Simulation summary

Formula & Space group & Theory & Volume [Å³ per atom] \\
\hline
BeSnPAs & I212121 & PBEsol & 20.7 \\
orthorhombic ordered Zr0.5Ti0.5O2 & Pmc2_1, no. 26 & PBEsol & 18.4 \\